Simulation summary

Task: estimate the r2SCAN meta-GGA result for Sr₂Sn(OH)₈(010) surface in P2₁/c (top layer H, then O).
Answer: filled surface states above valence top 0.30 eV and tensile surface stress averaged over directions 0.5 N/m